First-principles data

| Compound | Symmetry | Method | Result |
|---|---|---|---|
| RbBaNiO3 | C2/m | r2SCAN+U | unit cell volume (24 atoms) 437.5 Å³ |
| NbMo2O6 | P42/mnm | PBEsol | unit cell volume (Z = 2) 201.4 Å³ |
| Rb$_{2}$MnHgF$_{6}$ | I4/mmm | PBE+U | unit cell volume 355.2 Å³; number of atoms in the cell 20 |
| Y2SbSe | C2/m | OFR2 | unit cell volume (8 atoms) 209.7 Å³ |